Computed values

We ran r2SCAN meta-GGA on LiH3As2O7 in P-1 and found that its volume is 12.0 Å³/atom.
We ran r2SCAN meta-GGA on GaIn2Cu3Se6 in C2, #5 and found that its lattice thermal conductivity along a at 300 K by the Boltzmann equation in r2SCAN is 5.39 W/(m K), its lattice thermal conductivity along b at 300 K by the Boltzmann equation in r2SCAN is 5.75 W/(m K), its lattice thermal conductivity along c at 300 K by the Boltzmann equation in r2SCAN is 5.72 W/(m K), its free path beyond which half of the heat is carried at 300 K by the Boltzmann equation in r2SCAN is 227.9 nm, its mean lattice thermal conductivity with one isotope of each element at 300 K by the Boltzmann equation in r2SCAN is 5.64 W/(m K) and its share of the heat-carrying phonons' scattering that is by four-phonon collisions at 300 K by the Boltzmann equation in r2SCAN is 15.7 %.
We ran r2SCAN meta-GGA on Au2CuMn in I4/mmm, #139 and found that its mean Bader charge (Mn) is 1.03 e, its mean Bader charge (Cu) is 0.25 e and its mean Bader charge (Au) is -0.64 e.
We ran r2SCAN meta-GGA on ordered In0.5Al0.25Ga0.25P0.75As0.25 in Cm, #8 (+0.5% biaxial strain in the (010) plane) and found that its lowest optical phonon at the zone centre (negative if imaginary) is 68.23 cm⁻¹, its mean electronic relative permittivity is 9.439 and its long-wavelength refractive index (mean over directions) is 3.072.
When GaMgAg2S4 in I-4, #82 is calculated with r2SCAN meta-GGA, the elastic constant (C11) is 74.2 GPa, the elastic constant (C12) is 63.6 GPa, the elastic constant (C13) is 56.3 GPa, the elastic constant (C33) is 68.3 GPa, the elastic constant (C44) is 16.1 GPa and the elastic constant (C66) is 24.4 GPa.
We ran r2SCAN + spin-orbit coupling on electrons in La2TeS2 in P-3m1 and found that its Seebeck coefficient at 900 K (doping 1e+18 per cm³) is -664 μV/K, its Seebeck coefficient at 900 K (doping 1e+19 per cm³) is -466 μV/K, its Seebeck coefficient at 900 K (doping 1e+20 per cm³) is -273 μV/K and its Seebeck coefficient at 900 K (doping 1e+21 per cm³) is -115 μV/K.
When Hg3S2Se in R3m, #160 is calculated with r2SCAN meta-GGA, the lowest optical phonon at the zone centre (negative if imaginary) is 14.77 cm⁻¹.
When 1L InSe contacted by Pt (100) is calculated with r2SCAN+rVV10, the unrelaxed work of separation is 1.298 J/m², the spacing is 2.147 Å, the work function of the contact is 5.808 eV and the change of vacuum level on adding the sheet is -1.067 eV.
We ran r2SCAN+rVV10 and HSE06 on Pb2Cu(OH)4Cl2 in P4mm and found that its largest shear thickness coupling k2 is 0.0 %, its largest clamped film e31f is 0.05 C/m² and its largest harvesting figure is 0.03 GPa.
We ran r2SCAN meta-GGA on Ga2Pt2ScMg in P-3m1, #164 and found that its resistivity times mean free path, ρλ (along c) is 10.48 10⁻¹⁶ Ω m².
We ran r2SCAN meta-GGA on CrNi9Ga2 in P4/mmm and found that its elastic constant (C11) is 282 GPa, its elastic constant (C12) is 163 GPa, its elastic constant (C13) is 165 GPa, its elastic constant (C33) is 279 GPa, its elastic constant (C44) is 133 GPa and its elastic constant (C66) is 131 GPa.
We ran r2SCAN meta-GGA on CuAuSc in P4/mmm, #123 and found that its density of states within about 0.4 eV of the Fermi level is 0.334 states/eV per atom and its highest zone-centre vibration of the computed cell is 264.5 cm⁻¹.
When the IrSr2(331) surface in Fm-3m, #225 (outermost layer Sr, subsurface Ir) is calculated with r2SCAN meta-GGA, the tensile surface stress averaged over directions is 1.2 N/m.
We ran vdW-DF2 on Zr3C2 in P-3m1, #164 and found that its lowest optical phonon at the zone centre (negative if imaginary) is 111.1 cm⁻¹.
We ran HSE06 hybrid DFT on Pt in R-3m, #166 (remark: doubtful: it includes the strain energy of another functional's geometry) and found that its energy relative to the fcc structure is 49.21 meV/atom.
We ran r2SCAN meta-GGA on ordered Hf1.5Zr0.5Co in Pmc21, #26 and found that its states at the Fermi level is 0.76 per eV per atom.
When C18H20N2O14S2 in P-1, #2 is calculated with r2SCAN + spin-orbit coupling, the valence spin splitting is 0.00 meV, the valence spin splitting coefficient α is 0.00 eV Å, the conduction spin splitting is 0.00 meV and the conduction spin splitting coefficient α is 0.00 eV Å.
When NiCuP in F-43m, #216 is calculated with SOGGA, the lowest optical phonon at the zone centre (negative if imaginary) is 204.4 cm⁻¹.
We ran r2SCAN meta-GGA on Ir3LaGe2 in P6/mmm, #191 and found that its colour CIELAB (L*) is 81, its colour CIELAB (a*) is -2, its colour CIELAB (b*) is 15 and its colour CIELAB (C*) is 15.
We ran r2SCAN meta-GGA on an isolated Ga impurity in Ni2Si in Pnma, #62 (remark: it replaces Si) and found that its heat of solution at saturation is -0.05 eV and its change of volume is 2.1 Å³ per solute atom.
We ran r2SCAN + spin-orbit coupling on holes in CaAl2Ge2O8 in P-3 (remark: The holes are so heavy that they may hop rather than move in bands, which the calculation assumes) and found that its Seebeck coefficient at 300 K (doping 1e+18 per cm³) is 774 μV/K, its Seebeck coefficient at 300 K (doping 1e+19 per cm³) is 576 μV/K, its Seebeck coefficient at 300 K (doping 1e+20 per cm³) is 377 μV/K and its Seebeck coefficient at 300 K (doping 1e+21 per cm³) is 178 μV/K.
We ran r2SCAN meta-GGA on RuIn2SrO6 in P-3m1, #164 and found that its magnetic moment is 0.00 μB/atom.
When Ga2Zn4Mg in P-1, #2 is calculated with r2SCAN meta-GGA, the states at the Fermi level per eV per atom of its element (Zn 3d) is 0.008, the states at the Fermi level per eV per atom of its element (Ga 4s) is 0.068 and the states at the Fermi level per eV per atom of its element (Ga 4p) is 0.38.
When Sm4Pd10In21 in C2/m is calculated with r2SCAN meta-GGA, the electrons per atom (filled shells, Sm 5d) is 2.3, the band centre from the Fermi level (filled shells, Sm 5d) is -2.31 eV, the electrons per atom (filled shells, Pd 4d) is 9.3, the band centre from the Fermi level (filled shells, Pd 4d) is -3.40 eV, the electrons per atom (filled shells, In 5s) is 1.1 and the band centre from the Fermi level (filled shells, In 5s) is -5.87 eV.